Computed values

glassy Ta$_{28.57}$O$_{71.43}$ (at.%), substitutional Re impurity at the Ta site, site-averaged / HSE06 (remark: this method failed its lab check; a learned potential made the glass) / transition level above valence band (-1/-2): 4.33 eV / transition level below conduction band (-1/-2): 0.56 eV / transition level above valence band (+2/0): 2.66 eV / transition level below conduction band (+2/0): 2.22 eV
Tb2S3 (Pnma), Mg on Tb's site, site 4c at 0.01 0.25 0.19 / HSE06 (remark: 4f levels left out) / transition level above valence band (+1/-1): 0.43 eV / transition level below conduction band (+1/-1): 0.89 eV
Zn2Ge2As3P (C2), C on P's site / r²SCAN with HSE06 band edges / transition level above valence band (0/-1): 0.02 eV / transition level below conduction band (0/-1): 1.33 eV
brannerite-type zinc metavanadate, H at an interstitial site / r²SCAN with HSE06 band edges / transition level above valence band (+1/0): 2.44 eV / transition level below conduction band (+1/0): 1.37 eV
orthorhombic-I hafnium oxide, substitutional C impurity at the O site, 8c position, (x, y, z) = (0.13, 0.71, 0.37) / DD-RSH-CAM / transition level above valence band (+4/+3): 3.10 eV / transition level below conduction band (+4/+3): 3.90 eV / transition level above valence band (-1/-2): 4.45 eV / transition level below conduction band (-1/-2): 2.54 eV
glassy Al$_{50}$N$_{50}$ (at.%), substitutional Mo impurity at the Al site, site-averaged / HSE06 (remark: this method failed its lab check in oxides; a learned potential made the glass) / transition level above valence band (+3/+2): 0.26 eV / transition level below conduction band (+3/+2): 3.26 eV / transition level above valence band (+2/+1): 1.11 eV / transition level below conduction band (+2/+1): 2.41 eV / transition level above valence band (+1/0): 2.15 eV / transition level below conduction band (+1/0): 1.37 eV
Ti$_{3}$W(PO$_{4}$)$_{6}$ (R3, rhombohedral), Ti-on-W antisite defect / r²SCAN with HSE06 band edges / transition level above valence band (-1/-2): 1.38 eV / transition level below conduction band (-1/-2): 2.55 eV
Mg$_{6}$CdZnO$_{8}$ (P4/mmm, tetragonal), substitutional Dy impurity at the Cd site / HSE06 (remark: further charges may be stable; 4f levels left out) / transition level above valence band (+1/0): 2.94 eV / transition level below conduction band (+1/0): 0.02 eV
MgZn$_{2}$N$_{2}$ (P-3m1, trigonal), Zn vacancy / r²SCAN with HSE06 band edges / transition level above valence band (+4/-2): 0.29 eV / transition level below conduction band (+4/-2): 1.16 eV
wurtzite beryllium oxide, F–B defect pair (F$_{O}$–B$_{Be}$) / PBE0 (remark: B_Be–F_O(-3) can rearrange into a lower defect; B_Be–F_O can rearrange into a lower defect) / transition level above valence band (-2/-3): 8.46 eV
alpha-quartz silica, H–B defect pair (H$_{i}$–B$_{Si}$) / r2SCAN (remark: B_Si–H_i(-2) is lower with its parts further apart; the host may rearrange around B_Si–H_i(-2)) / transition level above valence band (0/-2): 5.97 eV
Ag$_{2}$Ga$_{2}$TeSe$_{3}$ (C2, monoclinic), substitutional N impurity at the Te site / r²SCAN+rVV10 with HSE06 band edges / transition level above valence band (0/-1): 0.04 eV / transition level below conduction band (0/-1): 1.33 eV
tricalcium tungstate (R-3, rhombohedral), interstitial W / HSE06 / transition level above valence band (+6/+5): 1.76 eV / transition level below conduction band (+6/+5): 3.11 eV / transition level above valence band (+3/+2): 2.68 eV / transition level below conduction band (+3/+2): 2.19 eV / transition level above valence band (+2/+1): 3.54 eV / transition level below conduction band (+2/+1): 1.33 eV
orthorhombic yttrium fluoride (Pnma, orthorhombic), interstitial Y / r²SCAN with HSE06 band edges / transition level above valence band (+3/+2): 6.78 eV / transition level below conduction band (+3/+2): 3.48 eV / transition level above valence band (+2/+1): 7.61 eV / transition level below conduction band (+2/+1): 2.64 eV / transition level above valence band (+1/0): 8.25 eV / transition level below conduction band (+1/0): 2.01 eV
rutile germanium dioxide (P4$_{2}$/mnm, tetragonal), H–N defect pair (H$_{i}$–N$_{O}$) / HSE06 / transition level above valence band (+1/0): 0.39 eV / transition level below conduction band (+1/0): 3.35 eV
diopside (calcium magnesium metasilicate), substitutional P impurity at the Si site / r²SCAN with HSE06 band edges (remark: further charges may be stable) / transition level above valence band (+1/-1): 5.01 eV / transition level below conduction band (+1/-1): 2.00 eV
9R perovskite barium metasilicate, substitutional Co impurity at the Si site, 6c position, (x, y, z) = (0, 0, 0.38) / r²SCAN with HSE06 band edges (remark: Its formation energy is below zero at every Fermi level, so either the crystal takes up this defect in bulk, or a competing phase that would limit it isn't listed) / transition level above valence band (0/-1): 1.00 eV / transition level below conduction band (0/-1): 4.31 eV / transition level above valence band (-1/-2): 2.63 eV / transition level below conduction band (-1/-2): 2.68 eV / transition level above valence band (-2/-3): 4.58 eV / transition level below conduction band (-2/-3): 0.74 eV
Ba$_{8}$Al$_{10}$O$_{5}$(BO$_{3}$)$_{12}$ (P-1, triclinic), substitutional Be impurity at the B site, Wyckoff site 2i, x = 0.32, y = 0.15, z = 0.09 / r²SCAN with HSE06 band edges (remark: further charges may be stable) / transition level above valence band (0/-1): 1.88 eV / transition level below conduction band (0/-1): 4.37 eV
Fr$_{3}$Lu(PO$_{4}$)$_{2}$ (P-3m1, trigonal), substitutional Ca impurity at the Lu site / r²SCAN with HSE06 band edges (remark: further charges may be stable) / transition level above valence band (0/-1): 1.42 eV / transition level below conduction band (0/-1): 4.66 eV
AgCd$_{2}$InSe$_{4}$ (I-42m, tetragonal), Cd-on-In antisite defect / r²SCAN+rVV10 with HSE06 band edges / transition level above valence band (0/-1): 0.07 eV / transition level below conduction band (0/-1): 1.13 eV
Ba$_{3}$P$_{6}$O$_{6}$N$_{8}$ (P-3, trigonal), substitutional C impurity at the N site, 2d position, fractional coordinates 1/3, 2/3, 0.57 / HSE06 (remark: further charges may be stable) / transition level above valence band (0/-1): 1.26 eV / transition level below conduction band (0/-1): 4.77 eV
chalcopyrite MgSnAs2 (I-42d), Sn on Mg's site / r²SCAN+rVV10 with HSE06 band edges / transition level above valence band (+2/+1): 1.04 eV / transition level below conduction band (+2/+1): 0.26 eV / transition level above valence band (+1/0): 1.25 eV / transition level below conduction band (+1/0): 0.04 eV
InGa$_{2}$As$_{3}$ (Cc, monoclinic), As-on-In antisite defect / HSE06 / transition level above valence band (+2/+1): 0.46 eV / transition level below conduction band (+2/+1): 0.55 eV / transition level above valence band (+1/0): 0.79 eV / transition level below conduction band (+1/0): 0.21 eV
hafnon (hafnium silicate), P–Al defect pair (P$_{Si}$–Al$_{Si}$) / HSE06 (remark: Al_Si–P_Si(-2) has rearranged away from the named sites; Al_Si–P_Si(-4) has rearranged away from the named sites; some electrons of Al_Si–P_Si(-4) may be the host's own) / transition level above valence band (-2/-4): 6.76 eV / transition level below conduction band (-2/-4): 0.48 eV